First-principles data

Crystal	Symmetry	Theory	Orbital moments (spins along c, Ti) [μB]	Orbital moments (spins along c, Co) [μB]	Orbital moments (spins along a, Ti) [μB]	Orbital moments (spins along a, Co) [μB]
tetragonal TiCoPt₆	P4/mmm, no. 123	r²SCAN + spin-orbit coupling	0.009	0.074	0.007	0.084